Sn4Cu3PdCa2 [P-4m2, #115] by r²SCAN => unscreened Drude plasma frequency ħω_p 5.52 eV, smallest principal value of unscreened ħω_p 4.09 eV, lowest plasmon energy 12.56 eV, localized surface plasmon resonance quality factor −ε_1/ε_2 at 633 nm 1.1, absorptance averaged over the solar spectrum in the opaque limit 34 %, T_vis of a 10 nm film 46 %
AlK2RbAs2 [Ibam, #72] by r2SCAN+rVV10 => principal EFG component V_zz at the Rb site -10.8 ×10²¹ V/m², Rb quadrupolar asymmetry parameter η_Q 0.02, magnitude of C_Q(Rb) 34.8 MHz, highest Rb NQR frequency 17.4 MHz, principal EFG component V_zz at the K site -3.05 ×10²¹ V/m², K quadrupolar asymmetry parameter η_Q 0.65
WBr2Cl2 [C2/m, #12] by r2SCAN+U+rVV10 => average tungsten spin moment with its induced spin polarisation included 2 μ_B
amorphous Sn9Ge5Se86 (at.%) by r2SCAN with HSE06's shift (remark: a learned potential made the glass) => index of refraction (n) for 1550 nm light 2.638
Ga4CaSrO8 [Imm2, #44] by HSE06 => calculated min. direct gap 4.72 eV, calculated band gap with SOC 4.72 eV
CdAg2GeTe2Se2 [C2, #5], point defect Sr_Ag, at the chemical potential limit most favorable to the defect by r2SCAN+rVV10 with HSE06 band edges => formation energy with the Fermi level at midgap 1.41 eV
In3AuY8 [P63mc, #186] by r²SCAN => Bader volume averaged over Y sites 20.1 Å³, Bader volume averaged over Au sites 42.4 Å³, Bader volume averaged over In sites 44.7 Å³
CsAg2MoCl8 [P-1] by r2SCAN+U+rVV10 => local magnetic moment on Ag -0.19 μ_B, local magnetic moment on Mo 1.42 μ_B
PtFe3Ir3 [Cmcm, #63] by MACE-MPA-0 (machine-learned potential) (remark: without LO-TO splitting) => ω_max(Γ) 230 cm-1
Ge2O3Se [C2, #5] by r2SCAN+rVV10 => average volume per atom 18 Å³/atom
NiSi2 [Fm-3m], (110) surface, no spin by r²SCAN => surface energy 1.2 J/m²
AgRb3F4 [Immm, #71] by PBEsol => calculated bandgap 2.0 eV
V2Se3 [P21/m, #11] by r²SCAN => bulk-to-shear modulus ratio 1.50, P-wave velocity V_P 4.58 km/s, transverse elastic wave velocity v_t 2.72 km/s, v_m 3.01 km/s, Debye temp. 330 K, glass limit of κ_lat 0.76 W/(m·K)
AuBiTe2 [R-3m, #166] by r2SCAN+rVV10 => principal EFG component V_zz at the Bi site 2.00 ×10²¹ V/m², Bi quadrupolar asymmetry parameter η_Q 0.00, magnitude of C_Q(Bi) 20.4 MHz, highest Bi NQR frequency 3.40 MHz, principal EFG component V_zz at the Te site 10.9 ×10²¹ V/m², Te quadrupolar asymmetry parameter η_Q 0.00
PdYAsO [P4/nmm, #129] by r²SCAN => unscreened Drude plasma frequency ħω_p 4.03 eV, smallest principal value of unscreened ħω_p 0.62 eV, lowest plasmon energy 1.82 eV, optical transparency window width ΔE above the plasmon 0.31 eV, absorptance averaged over the solar spectrum in the opaque limit 54 %, T_vis of a 10 nm film 63 %
RbBeInI4 [P21/m] by r2SCAN+rVV10 => average volume per atom 38 Å³/atom